compound; space group; method; formation energy from the elements [eV per atom]
trigonal Hg3Cd3S2Se4; P-3m1, no. 164; GGA-PBEsol; -0.31